Computed values

1. V₆PtIn in Pm3̄: r2SCAN nearest neighbours (V–V) 2.35 Å, nearest neighbours (V–Pt) 2.71 Å, nearest neighbours (V–In) 2.75 Å
2. gamma-Hf(H₂PO₄)(PO₄)·2H₂O: r2SCAN+rVV10 nearest neighbours (H–O) 0.97 Å, nearest neighbours (P–O) 1.52 Å, nearest neighbours (Hf–O) 2.02 Å
3. C₁₇H₁₄N₂O₃ in P1̄: r2SCAN+rVV10 nearest neighbours (H–O) 1.01 Å, nearest neighbours (C–H) 1.08 Å, nearest neighbours (C–O) 1.22 Å, nearest neighbours (C–N) 1.34 Å, nearest neighbours (C–C) 1.38 Å
4. Y₅Mg₄Ru in P4/mmm: r2SCAN nearest neighbours (Y–Ru) 2.99 Å, nearest neighbours (Y–Mg) 3.28 Å
5. MgPdPt₄ in P2₁/m: r2SCAN nearest neighbours (Mg–Pd) 2.67 Å, nearest neighbours (Pt–Pt) 2.71 Å
6. Zr₂MnPd₉ in P4/mmm: r2SCAN nearest neighbours (Zr–Pd) 2.77 Å, nearest neighbours (Mn–Pd) 2.79 Å, nearest neighbours (Pd–Pd) 2.79 Å
7. La₂Cu₄ZnSn in P3̄m1: r2SCAN nearest neighbours (Cu–Zn) 2.59 Å, nearest neighbours (Cu–Sn) 2.64 Å, nearest neighbours (La–Cu) 2.85 Å
8. Y₃P₂S in P3̄m1: r2SCAN nearest neighbours (Y–P) 2.76 Å, nearest neighbours (Y–S) 2.86 Å